Formula  Symmetry  Method  Result
cubic Al25Si4  I-43m  r2SCAN meta-GGA  unit-cell volume 943.1 Å³; number of formula units Z 2
rhombohedral AuIn2Ga  R3m  PET-OMAD-S (machine-learned potential)  cell volume (hexagonal axes) 273.9 Å³; number of formula units Z 3; volume per atom 22.83 Å³
SnBr3  R-3  r2SCAN+rVV10  conventional cell volume (hexagonal axes, 24 atoms) 756.7 Å³
monoclinic Ag2HgSiSTe3  Cm  DFT-LDA  cell volume 435.5 Å³; number of formula units Z 2
Rh7Ag  Fm-3m  vdW-DF3-opt2  unit cell volume 454.0 Å³; number of formula units Z 4; volume per atom 14.19 Å³
MgYAu2  P4/mmm  PET-OMAD-S (machine-learned potential)  unit cell volume 79.46 Å³; number of formula units Z 1
orthorhombic InB7P8  Pmm2  r2SCAN+D3(BJ)  unit cell volume (16 atoms) 274.4 Å³
trigonal AgAl5  P-3m1  PET-OMAD-S (machine-learned potential)  cell volume V (6 atoms) 97.12 Å³